Simulation summary

1. Ag2TeS4 (C2): DFT-PBE formation energy 0.01 eV/atom
2. trigonal WSiN2 (P3m1, No. 156): DFT-r2SCAN formation energy -0.68 eV/atom
3. tetragonal Hg2AlF5·2H2O (I4cm, No. 108): r2SCAN+rVV10 formation energy -1.99 eV/atom
4. tetragonal Na5BaSb3 (P4/mmm, No. 123): r2SCAN+rVV10 formation energy -0.67 eV/atom
5. tetragonal AcSeF (P4/nmm, No. 129): r2SCAN+rVV10 formation energy -3.44 eV/atom
6. tetragonal Na4RhH5 (I4, No. 79): DFT-r2SCAN formation energy -0.27 eV/atom
7. MnCo3Pt2Pd2 (Pmmm): AM05 (remark: doubtful: it includes the strain energy of another functional's geometry) formation energy -0.01 eV/atom
8. cubic Mn7O8(AsO4) (F-43m, No. 216): r2SCAN+U formation energy -1.90 eV/atom
9. trigonal HfO2 (P-3m1, No. 164): r2SCAN+rVV10 formation energy -3.54 eV/atom [measured: HfO2 (phase not stated): formation enthalpy = -1118 kJ/mol (298 K)]
10. orthorhombic BiTaO3S (Cmcm, No. 63): DFT-r2SCAN formation energy -2.04 eV/atom
11. orthorhombic ThIr2B2 (Fddd, No. 70): DFT-r2SCAN formation energy -0.81 eV/atom
12. hexagonal LiTlPo (P63mc, No. 186): r2SCAN+rVV10 formation energy -0.56 eV/atom
13. orthorhombic NaAlC (Pnma, No. 62): DFT-HSE06 formation energy 0.30 eV/atom
14. CsCl-type VRu: optB88-vdW formation energy -0.23 eV/atom
15. monoclinic K2ScInTe4 (P2/m, No. 10): DFT-r2SCAN formation energy -1.12 eV/atom
16. rhombohedral ordered Sc0.5Al0.5N (R-3m, No. 166): PW91 (remark: doubtful: it includes the strain energy of another functional's geometry) formation energy -1.80 eV/atom